Computed values

At the r²SCAN level, YTiCo2 (P4/mmm, #123) shows a hull distance of 64 meV/atom, an E_coh per atom of 4.76 eV atom⁻¹, a density of states at the Fermi level of 0.46 per eV per atom, an unenhanced Sommerfeld coefficient γ of 4.32 mJ/(mol K²) and a ρ of 6.58 g cm⁻³.
According to r²SCAN, Y4Ir2Ga (R-3m, #166) has a hull distance of 62 meV/atom, an E_coh per atom of 5.56 eV atom⁻¹, a density of states at the Fermi level of 0.52 per eV per atom, an unenhanced Sommerfeld coefficient γ of 8.54 mJ/(mol K²), a ρ of 8.29 g cm⁻³ and a DFT+SOC formation energy of -0.758 eV atom⁻¹.